Simulation summary

HSE06 run on Ti2CoRhSb2 (space group Pm) finished: theoretical smallest direct band-gap energy Eg,dir = 1.22 eV, theoretical band gap with SOC = 1.06 eV, theoretical spin-orbit-corrected direct band-gap energy = 1.19 eV
HSE06 run on NH4Gd(C2O4)2·H2O (space group P2/c) finished: theoretical smallest direct band-gap energy Eg,dir = 4.90 eV
r2SCAN+U+rVV10 run on LiNiCl4 (space group P-1) finished: theoretical smallest direct band-gap energy Eg,dir = 0.63 eV
HSE06 run on BaEr2Te4 (space group No. 62) (remark: 4f levels left out) finished: theoretical smallest direct band-gap energy Eg,dir = 1.34 eV, theoretical band gap with SOC = 1.11 eV, theoretical spin-orbit-corrected direct band-gap energy = 1.11 eV
HSE06 run on Tl3Ba2PaS6 (space group No. 12) finished: theoretical smallest direct band-gap energy Eg,dir = 2.76 eV, theoretical band gap with SOC = 2.57 eV, theoretical spin-orbit-corrected direct band-gap energy = 2.66 eV
HSE06 run on BaLa2O4 (space group No. 227) finished: theoretical smallest direct band-gap energy Eg,dir = 4.87 eV
HSE06 run on C13H9FO3 (space group P-1) finished: theoretical smallest direct band-gap energy Eg,dir = 4.13 eV, theoretical band gap with SOC = 4.02 eV
r2SCAN+U+rVV10 run on Cr2XeF10 (space group No. 2) finished: theoretical smallest direct band-gap energy Eg,dir = 0.88 eV, theoretical band gap with SOC = 0.87 eV
HSE06 run on Hg3PuSe2Cl6 (space group No. 12) finished: theoretical smallest direct band-gap energy Eg,dir = 2.10 eV
HSE06 run on C40H24F4N2O8Rh2 (space group No. 2) finished: theoretical smallest direct band-gap energy Eg,dir = 2.08 eV, theoretical band gap with SOC = 2.04 eV
HSE06 run on Mg3ZnO4 (space group No. 8) finished: theoretical smallest direct band-gap energy Eg,dir = 4.32 eV, theoretical band gap with SOC = 4.32 eV
HSE06 run on KHgI3 (space group Pna21) finished: theoretical smallest direct band-gap energy Eg,dir = 2.88 eV, theoretical band gap with SOC = 2.60 eV